- La$_2$O$_2$Te [I4/mmm]: RPBE unit cell volume 232.3 Å³, number of formula units Z 2, volume per atom 23.23 Å³
- dimorphite (As$_4$S$_3$) [Pnma]: DFT (LDA) conventional cell volume 653.5 Å³, number of formula units Z 4
- HfRe$_2$Ta [Fm-3m]: DFT (r2SCAN) cell volume (Z = 4) 267.4 Å³
- Fe$_3$Ga$_2$W$_2$ [R3m]: DFT (r2SCAN) unit cell volume (hexagonal axes, 21 atoms) 278.2 Å³